Calculated properties

Within HSE06 hybrid DFT, C5H4N2O5Sr in P21/c is found to have a theoretical band gap of 4.75 eV.

tetragonal LiZn<sub>2</sub>GaSe<sub>4</sub> in I-42m was studied in HSE06 hybrid DFT, where its theoretical band gap equals 2.75 eV.

Ba5Bi3O in I4/mcm was studied in HSE06 hybrid DFT, where its theoretical band gap equals 0.44 eV.

Within r²SCAN+SOC, HfTi2IrAu2Al3 in Amm2 is found to have a theoretical band gap of 0.00 eV.

Within HSE06 hybrid DFT, rhombohedral Mg<sub>2</sub>SeBr<sub>2</sub> in R-3m is found to have a theoretical band gap of 4.02 eV.

Within HSE06 hybrid DFT, orthorhombic Co<sub>2</sub>Se<sub>2</sub>ICl in Pmm2 is found to have a theoretical band gap of 0.47 eV.

Within HISS, tetragonal MgTeO<sub>4</sub> in I-4 is found to have a theoretical band gap of 6.26 eV.

trigonal SrCrF<sub>6</sub> in P312 was studied in HISS, where its theoretical band gap equals 4.59 eV.